- V4ZnGe3 (space group I4/mcm), (101) surface: r²SCAN r²SCAN adsorption energy of H -0.65 eV, r²SCAN adsorption energy of N -1.49 eV, r2SCAN-calculated ΔΔE_ads(H − N) 0.83 eV
- ordered Cd0.5Zn0.5S (space group P6_3mc): GGA-PBEsol lowest optical phonon frequency at Γ (imaginary shown as negative) 36.58 cm⁻¹, directionally averaged lattice thermal conductivity κL at 300 K 9.647 W/m-K, κ_lat ⊥ c at 300 K 9.979 W/m-K, c-axis κ_lat at 300 K 8.983 W/m-K, average κL at 300 K (isotopically pure) 10.15 W/m-K
- KLa2BiO6 (space group P-3m1): r²SCAN density 6.50 g cm⁻³, energy relative to competing phases 161 meV/atom, E_coh per atom 5.17 eV/atom
- cubic perovskite lithium barium fluoride: GGA-PBEsol lowest optical phonon frequency at Γ (imaginary shown as negative) 130.7 cm⁻¹
- barium fluoride (BaF2) (space group P4/nmm): r²SCAN density 5.36 g cm⁻³, energy relative to competing phases 57 meV/atom, E_coh per atom 5.39 eV/atom [measured: BaF2 (Fm-3m): cohesive energy = 5.31 eV per atom (heats of formation); BaF2 (fluorite, Fm-3m): density = 4.89 g/cm³ (single crystal)]
- GaS (space group P-6m2), sheet, 3 layers: LDA energy of cleavage 0.17 J/m²
- BaCo3Al2O7 (space group Cm): r2SCAN+U formation enthalpy -2.32 eV/atom
- Ca2MnCl6 (space group C2/m): r2SCAN+U (remark: the magnetic order is undecided) largest atom-resolved magnetic moment 4.50 μB, saturation magnetization 0.18 T, energy advantage of parallel spin alignment over the best alternative arrangement 0.0 meV per magnetic atom
- ordered NbAs0.5P0.5 (space group Imm2): PET-MAD-S 1.6 (machine-learned potential) compression modulus 163 GPa
- AgCuGa (space group P3m1): PET-OMat-S (machine-learned potential) formation enthalpy 0.03 eV/atom
- K2AgSbBr6 (space group Fm-3m): GGA-PBEsol electron effective mass 0.26 m_e
- ordered Mg0.5Zn0.5Se (space group P3m1): PET-MAD-S 1.6 (machine-learned potential) lowest optical phonon frequency at Γ (imaginary shown as negative) 56.40 cm⁻¹, directionally averaged lattice thermal conductivity κL at 300 K 14.86 W/m-K, κ_lat ⊥ c at 300 K 15.63 W/m-K, c-axis κ_lat at 300 K 13.32 W/m-K, average κL at 300 K (isotopically pure) 16.03 W/m-K
- Zr2SnS6 (space group P-31m): r2SCAN+rVV10 density 3.93 g cm⁻³, energy relative to competing phases 62 meV/atom, E_coh per atom 5.07 eV/atom
- ordered AlP0.5As0.5 (space group P3m1), +2.4% equibiaxial strain in (11-20): GGA-PBE electron effective mass 0.33 m_e
- Cu3Au-type NbIr3: GGA-PBE formation enthalpy -0.60 eV/atom
- InGaS2, sheet, two layers, turned 180°, S over In: MACE-MPA-0+D3(BJ) (machine-learned potential) binding energy per unit area between the two layers 0.344 J/m²